When K2PI5 (I4mm) is calculated with r2SCAN+rVV10, the formation enthalpy is -0.81 eV per atom.
We ran HSE06 hybrid DFT on a ZnMg2As2(10-10) slab (P3m1) (half a plane of Mg termination above ZnAs, from the bulk band edges) and found that its surface ionisation energy is 4.23 eV.